Simulation summary

At the r²SCAN level, NaCmGe38Se8S32 [P-1] shows an energy of formation of -0.23 eV/atom.

At the HSE level, Ag$_5$Zr [Cmmm] shows a bulk modulus of 94 GPa.